Compound	Symmetry	Method	Result
rhombohedral Zn4MgS2Se3	R3m	r2SCAN meta-GGA	unit-cell volume (hexagonal axes) 662.8 Å³; number of formula units Z 3
tetragonal Fe10B4GaGe	I422	r2SCAN meta-GGA	unit-cell volume 329.1 Å³; number of formula units Z 2; volume per atom 10.28 Å³